Computed values

Within r2SCAN+rVV10 with HSE06 band edges, the Bi_S defect in monoclinic BiScS3 (space group P2_1/m) (2e site, x = 0.73, y = 0.25, z = 0.97, in the growth limit that most favours the defect) (remark: further charges may be stable) is found to have a defect formation energy of the +3 charge state for EF at the valence band edge of -1.39 eV, a defect formation energy of the +2 charge state for EF at the valence band edge of -0.48 eV, a defect formation energy of the +1 charge state for EF at the valence band edge of 0.26 eV, a defect formation energy of the 0 charge state for EF at the valence band edge of 0.99 eV and a defect formation energy of the -1 charge state for EF at the valence band edge of 1.83 eV.
C on N's site in P4ON6 (space group Pnnm) (site 4g at 0.1 0.14 0, in equilibrium with the phases into which the crystal would decompose) was studied in r2SCAN with HSE06 band edges (remark: further charges may be stable), where its defect formation energy of the 0 charge state for EF at the valence band edge equals 2.04 eV and its defect formation energy of the -1 charge state for EF at the valence band edge equals 4.25 eV.